Computed values

1. Rh₃Te₂ (space group Cmcm, no. 63): r²SCAN smallest principal plasma frequency ħω_p 3.06 eV
2. AgMgCa (space group Pnma, no. 62), wavelength: 350, thickness: 10: GGA-PBEsol smallest principal plasma frequency ħω_p 4.19 eV, principal plasma energy ratio ħω_p,mid/ħω_p,max 0.90, power reflection coefficient at 350 nm 59 %, plasmonic figure of merit −ε′/ε″ at 350 nm 1.34, L* 92, CIELAB a* -1
3. Cs2Cu3Se3 (space group Cm): r2SCAN+rVV10 smallest principal plasma frequency ħω_p 0.30 eV, flat-surface solar absorptance 76 %, plasmonic figure of merit −ε′/ε″ at 633 nm 0.00, power reflection coefficient at 633 nm 17 %
4. GaCu₂Sr (space group R3̄m, no. 166): r²SCAN smallest principal plasma frequency ħω_p 2.47 eV, flat-surface solar absorptance 33 %, plasmonic figure of merit −ε′/ε″ at 633 nm 1.46, power reflection coefficient at 633 nm 72 %, light transmittance τv for a 10-nm-thick layer 53 %
5. AgPtY₂ (space group Fm3̄m, no. 225), wavelength: 633, thickness: 10: GGA-PBEsol smallest principal plasma frequency ħω_p 5.13 eV, power reflection coefficient at 633 nm 44 %, plasmonic figure of merit −ε′/ε″ at 633 nm 0.50, L* 65, CIELAB a* 4, b* 9
6. Pd₂Li₂Sb (space group R3̄m, no. 166), wavelength: 633, thickness: 10: GGA-PBE smallest principal plasma frequency ħω_p 3.93 eV, power reflection coefficient at 633 nm 66 %, plasmonic figure of merit −ε′/ε″ at 633 nm 1.00, L* 79, CIELAB a* 3, b* 20
7. WOCl₂ (space group C2/m, no. 12): r2SCAN+rVV10 smallest principal plasma frequency ħω_p 0.46 eV, flat-surface solar absorptance 59 %, plasmonic figure of merit −ε′/ε″ at 633 nm 0.23, power reflection coefficient at 633 nm 41 %
8. Cd₅Li₆ (space group Ibam, no. 72), wavelength: 633, thickness: 10: GGA-PBEsol smallest principal plasma frequency ħω_p 4.15 eV, principal plasma energy ratio ħω_p,mid/ħω_p,max 0.90, power reflection coefficient at 633 nm 80 %, plasmonic figure of merit −ε′/ε″ at 633 nm 1.67, L* 91, CIELAB a* 0.00